Computed values

compound & symmetry & case & theory & remark & result \\
\hline
Mg6CdZnO8 & P4/mmm, #123 & holes & r2SCAN+SOC & - & highest power factor over relaxation time (with a coefficient of at least 100 microvolt per K, 900 K) 21 ×10¹⁰ W/(m K² s) \\
C5H5N2NaO4 & P-1, #2 & electron carriers & HSE06+SOC & The electrons are so heavy that they may hop rather than move in bands, which the calculation assumes & highest power factor over relaxation time (300 K) 6.7 ×10¹⁰ W/(m K² s); highest power factor over relaxation time (600 K) 10 ×10¹⁰ W/(m K² s); highest power factor over relaxation time (900 K) 11 ×10¹⁰ W/(m K² s) \\
In3AsSe6 & P-1, #2 & - & r2SCAN+rVV10 & without LO-TO splitting & highest zone-center phonon 256 cm⁻¹ \\
LiScP2S6 & P-31c & - & r2SCAN+rVV10 & - & electron mass (in the ab plane) 0.92 m_e; electron mass (along c) 22 m_e \\
GdRuB2 & Pnma, #62 & Mössbauer hyperfine parameters of 155Gd & DFT (r2SCAN) & - & isomer shift against a source in SmPd3 (Gd) 0.34 mm/s; quadrupole coupling (Gd) 4.47 mm/s; field gradient Vzz (Gd) 10.1 ×10²¹ V/m²; field gradient's asymmetry (Gd) 0.49 \\
LiFeV(P2O7)2 & P1, #1 & - & hybrid DFT (HSE06) & - & sizes of the largest moments within atomic spheres (Fe) 4.10 μB; sizes of the largest moments within atomic spheres (V) 0.80 μB \\
Hf4MnCo3 & Pmmm & - & r2SCAN+SOC & - & magnetic anisotropy constant 0.20 MJ/m³; magnetic anisotropy energy 0.054 meV per magnetic atom; spin magnetisation 0.22 T \\
MnAl2 & Fd-3m & - & DFT (r2SCAN) & - & magnetic moment 0.00 μB per atom \\